formula, symmetry, system, functional, lowest zone-center optical phonon frequency (negative if imaginary) [1/cm]
ordered AlP0.8Sb0.2, I-4m2, -, N12, 73.68
HgZn3Se2Te2, P3m1, "+3% uniaxial strain along [11-20], other dimensions held", Stillinger-Weber (force field), 35.74